DFT-r2SCAN predicts that RbGaSn intermetallic in P6_3/mmc has an energy above hull of 10 meV/atom, a cohesive energy of 2.56 eV/atom, a density of 4.29 g/cm³ and a formation energy with spin-orbit coupling of -0.274 eV/atom.

DFT-r2SCAN gives B5 I1 Mg8 N10 in Imma an energy above hull of 13 meV/atom, a cohesive energy of 5.03 eV/atom, a density of 2.42 g/cm³ and a formation energy with spin-orbit coupling of -1.118 eV/atom.

r2SCAN+rVV10 predicts that InVTe2O8 in P21/c has an energy above hull of 0.0 meV/atom, a cohesive energy of 4.68 eV/atom, a density of 5.48 g/cm³ and a formation energy with spin-orbit coupling of -1.726 eV/atom. Experimentally, it has a density of 5.391 g/cm³ (X-ray density).

DFT-r2SCAN predicts that Ca2 Cu1 Fe1 O3 S1 in P4/nmm has an energy above hull of 15 meV/atom, a cohesive energy of 5.14 eV/atom and a density of 4.30 g/cm³.

DFT-r2SCAN gives MgCdPtO4 in Imma an energy above hull of 0.0 meV/atom, a cohesive energy of 4.37 eV/atom, a density of 7.72 g/cm³ and a formation energy with spin-orbit coupling of -1.547 eV/atom.

r2SCAN+rVV10 gives Li2PbPuBr8 (lithium lead plutonium bromide) in P-1 an energy above hull of 44 meV/atom, a cohesive energy of 3.29 eV/atom, a density of 4.91 g/cm³ and a formation energy with spin-orbit coupling of -1.447 eV/atom.

r2SCAN+U+rVV10 gives Br1 Cl1 Cu1 in Cm an energy above hull of 5 meV/atom and a density of 4.30 g/cm³.

DFT-r2SCAN predicts that Sr9In4 intermetallic in I4/m has an energy above hull of 19 meV/atom, a cohesive energy of 2.37 eV/atom and a density of 3.97 g/cm³.

DFT-r2SCAN gives CsSi (cesium silicide) in P-43n an energy above hull of 0.0 meV/atom, a cohesive energy of 2.84 eV/atom and a density of 3.39 g/cm³.

DFT-r2SCAN gives SrCeAlS4 (strontium cerium aluminum sulfide) in P2_1/m an energy above hull of 31 meV/atom, a cohesive energy of 5.06 eV/atom and a density of 3.71 g/cm³.

r2SCAN+rVV10 predicts that Fr2PtSb2 (francium platinum antimonide) in Cmcm has an energy above hull of 0.0 meV/atom, a density of 7.34 g/cm³ and a formation energy with spin-orbit coupling of -0.550 eV/atom.

r2SCAN+rVV10 gives As1 Au1 Rb2 S4 in P2_1/m an energy above hull of 0.0 meV/atom, a cohesive energy of 3.38 eV/atom, a density of 4.22 g/cm³ and a formation energy with spin-orbit coupling of -0.767 eV/atom.